Calculated properties

Task: estimate the r²SCAN result for Y8Ni8CuBi7 in F-43m.
Answer: conventional cell volume (Z = 4) 2121 Å³

Task: estimate the PBE+D3(BJ) result for monoclinic Re2 S3 Se1 in Cm.
Answer: conventional cell volume (12 atoms) 213.9 Å³ and volume per atom 17.83 Å³

Task: estimate the r²SCAN+rVV10 result for Li2MgSnSe4 in P21.
Answer: conventional cell volume (Z = 2) 408.2 Å³

Task: estimate the LDA result for alpha-quartz GeO2 in P3221.
Answer: conventional cell volume 116.5 Å³ and number of formula units Z 3

Q: What does r²SCAN+rVV10 give for trigonal Hf1 Pt1 Se6 Te1 in P3m1?
A: The conventional cell volume (Z = 1) is 221.4 Å³.

Task: estimate the PBE result for W2Mo in Fmmm.
Answer: conventional cell volume (Z = 4) 192.6 Å³

Task: estimate the r²SCAN result for La2Co2Rh3B4 in Fmmm.
Answer: conventional cell volume (44 atoms) 584.3 Å³

Task: estimate the PBE result for chalcopyrite AgGaS$_2$.
Answer: conventional cell volume 357.6 Å³ and number of atoms in the cell 16

Q: What does PBE give for cubic Fe1 Pt1 in Pm$\bar{3}$m (remark: not the ground state)?
A: The conventional cell volume (Z = 1) is 28.56 Å³ and the volume per atom is 14.28 Å³.

Q: What does PBE give for omega-Ti?
A: The conventional cell volume is 51.73 Å³ and the number of atoms in the cell is 3.

Q: What does PBEsol give for monoclinic Al8 Ir1 Rh5 in P2/m?
A: The conventional cell volume is 205.2 Å³ and the number of formula units Z is 1.

Q: What does r²SCAN give for tetragonal Al1 Cu1 La1 Si2 in I$\bar{4}$m2?
A: The conventional cell volume is 181.5 Å³ and the number of atoms in the cell is 10.